First-principles data

[HSE06 with spin–orbit coupling] Ca5SeS4 in C2/m, monoclinic, hole-type charge carriers: Seebeck coefficient (1e+18 cm⁻³ doping, 300 K) = 464 μV K⁻¹, Seebeck coefficient (1e+19 cm⁻³ doping, 300 K) = 274 μV K⁻¹, Seebeck coefficient (1e+20 cm⁻³ doping, 300 K) = 127 μV K⁻¹, Seebeck coefficient (1e+21 cm⁻³ doping, 300 K) = 48 μV K⁻¹